Computed values

At the r²SCAN+rVV10 level, tetragonal Be2InTaN4 (110) (I-42m, No. 121) (remark: may be polar) shows a surface formation energy of 2.3 J/m2.